Computed values

When a Pr dopant on a Rb site in orthorhombic RbMoO₃(IO₃) (Pna2₁, No. 33) (in equilibrium with the competing phases the host would decompose into) is calculated with r²SCAN with HSE06 band edges (remark: further charges may be stable), the formation energy with Fermi level in mid gap is 2.32 eV.

We ran GW (G₀W₀@r²SCAN) on orthorhombic MgCd₂Hg₂Te₅ (Imm2, No. 44) (ε_biax = +1.5% in the (001) plane) and found that its calculated smallest direct gap is 0.939 eV.

We ran HSE06 on a Ge dopant on an Al site in alpha-Al₂O₃ and found that its net spin moment (charge +1) is 0 μB and its net spin moment (charge -1) is 0 μB.

When monoclinic Ag₂HgSnTe₃S (Cm, No. 8) is calculated with HSE06, the calculated least direct gap is 0.41 eV.

We ran r²SCAN on rhombohedral Y₄Ir₃ (R3̄m, No. 166) and found that its width of hyperbolic range is 0.00 eV and its mean interband ε2 from 800 to 2500 nm is 28.

When triclinic C₁₃H₁₁N₃O (P1̄, No. 2) is calculated with r²SCAN+rVV10, the energy above hull is 202 meV/atom, the cohesive energy is 5.18 eV/atom and the density is 1.43 g/cm³.

When cadmium dolomite (MgCdC₂O₆) is calculated with r²SCAN, the bulk modulus is 114 GPa.

We ran HSE06 on tetragonal BaGa₂Se₄ (I422, No. 97) and found that its calculated band gap is 2.84 eV.

When tetragonal Sr₅Pd₂In (I4/mcm, No. 140) is calculated with r²SCAN, the field gradient Vzz (Pd) is -6.82 ×10²¹ V/m², the field gradient's asymmetry (Pd) is 0.06, the quadrupole coupling size (Pd) is 109 MHz, the highest NQR line (Pd) is 32.6 MHz, the field gradient Vzz (In) is -0.33 ×10²¹ V/m² and the field gradient's asymmetry (In) is 0.00.

When Sc8GeTe4Se3 (R-3m) is calculated with r²SCAN, the volume is 22.9 Å³ per atom.

When monoclinic Ca₃Ga₂P₄ (C2/c, No. 15) is calculated with r²SCAN+SOC, the undoped Seebeck coefficient (best conducting, 900 K) is 540 μV/K, the undoped Seebeck coefficient (second, 900 K) is 86 μV/K and the undoped Seebeck coefficient (third, 900 K) is 280 μV/K.

We ran r²SCAN on triclinic Ti₃Ta₂Mo (P1̄, No. 2) and found that its states at Fermi level with spin-orbit coupling is 1.28 per eV per atom.

When CaZn5Ga7 (Imm2) is calculated with r²SCAN, the resistivity times mean free path along worst axis is 13.1 ×10⁻¹⁶ Ω m².

We ran r²SCAN on tetragonal Y₃ZrIn₄ (P4/mmm, No. 123) and found that its states at the Fermi level per eV per atom of its element (Y 4d) is 0.53, its states at the Fermi level per eV per atom of its element (Zr 4d) is 0.89, its states at the Fermi level per eV per atom of its element (In 5s) is 0.049 and its states at the Fermi level per eV per atom of its element (In 5p) is 0.18.

When the 2D heterostructure WTe₂/MoSeS is calculated with r²SCAN+rVV10 with HSE06 band edges, the electron barrier from the lower sheet into the upper is 0.694 eV.

We ran r²SCAN on tetragonal V₂Ni₉Zn (P4/mmm, No. 123) and found that its mean Bader basin volume (V) is 9.0 Å³, its mean Bader basin volume (Ni) is 11.3 Å³ and its mean Bader basin volume (Zn) is 10.6 Å³.

We ran r²SCAN on tetragonal Ru₂PtGa₄ (I4/mmm, No. 139) and found that its interband ε2 (0.5 eV) is 96, its interband ε2 (0.75 eV) is 35, its interband ε2 (1 eV) is 20, its interband ε2 (1.25 eV) is 18, its interband ε2 (1.5 eV) is 28 and its interband ε2 (2 eV) is 14.

We ran r²SCAN+rVV10 on triclinic C₉H₉FN₂O (P1̄, No. 2) and found that its mean electron effective mass is 4.80 electron masses.

We ran r²SCAN+rVV10 on Pb2Se11 (P1) and found that its formation energy is -0.17 eV per atom.

We ran r²SCAN on Ca4ZrN4 (P-1) and found that its field gradient Vzz (Zr) is -8.43 ×10²¹ V/m², its field gradient's asymmetry (Zr) is 0.19, its quadrupole coupling size (Zr) is 35.9 MHz and its highest NQR line (Zr) is 10.7 MHz.

When GdAlO₃ perovskite is calculated with r²SCAN, the net magnetic moment is 0.00 μB per atom.

We ran r²SCAN on Zr3NiIr2ZnGa2 (Amm2) and found that its electrons per atom (filled shells, Zr 4d) is 3.1, its band centre from the Fermi level (filled shells, Zr 4d) is -2.65 eV, its electrons per atom (filled shells, Ni 3d) is 8.9, its band centre from the Fermi level (filled shells, Ni 3d) is -1.93 eV, its electrons per atom (filled shells, Ir 5d) is 8.0 and its band centre from the Fermi level (filled shells, Ir 5d) is -3.18 eV.

We ran r²SCAN on tetragonal LaRh₂GaP (P4/nmm, No. 129) and found that its absorption of a small sphere in water (400 to 700 nm) is 17 μm²/μm³ and its absorption of a small sphere in water (700 to 1350 nm) is 7.2 μm²/μm³.

We ran DD-RSH-CAM with spin-orbit coupling on tetragonal ZnGa₂S₄ (P4̄2m, No. 111) and found that its calculated excess of the least direct gap over the band gap by DD-RSH-CAM is 0.00 eV.

We ran r²SCAN on SrSnB2S6 (R-3) and found that its hole mass (in the ab plane) is 0.89 m_e and its hole mass (along c) is 2.6 m_e.

When Y3CN (Imm2) (spin-orbit: if heavy) is calculated with linear response in r²SCAN, the electron-phonon coupling λ is 0.18.

We ran HISS on cubic CTe₂ (Pa3̄, No. 205) and found that its calculated smallest direct gap is 1.988 eV and its hole mass (harmonic mean over directions) is 0.610 m_e.

We ran r²SCAN on TiAl (Pnma) and found that its colour CIELAB (L*) is 78, its colour CIELAB (a*) is -1, its colour CIELAB (b*) is 0.00 and its colour CIELAB (C*) is 1.

We ran r²SCAN on orthorhombic Ti₄Fe₃Co (Pmmm, No. 47) and found that its states at the Fermi level per eV per atom of its element (Ti 3d) is 0.30, its states at the Fermi level per eV per atom of its element (Fe 3d) is 0.42 and its states at the Fermi level per eV per atom of its element (Co 3d) is 0.25.

We ran r²SCAN with HSE06 band edges on a N dopant on an O site in orthorhombic Sc₂Mo₃O₁₂ (position 8d, fractional coordinates 0.03, 0.32, 0.42, growth limit with the lowest E_form for this defect) and found that its formation energy with Fermi level at valence band top (charge 0) is 3.69 eV and its formation energy with Fermi level at valence band top (charge -1) is 6.09 eV.

When HfPd5 (P2/m) is calculated with HSE06, the volume is 15.6 Å³ per atom.

When tetragonal BaPdAgSn₂ (I4̄m2, No. 119) is calculated with r²SCAN, the electrons per atom (filled shells, Ba 5p) is 6.0, the band centre from the Fermi level (filled shells, Ba 5p) is -13.56 eV, the electrons per atom (filled shells, Pd 4d) is 9.4, the band centre from the Fermi level (filled shells, Pd 4d) is -2.78 eV, the electrons per atom (filled shells, Ag 4d) is 9.8 and the band centre from the Fermi level (filled shells, Ag 4d) is -5.15 eV.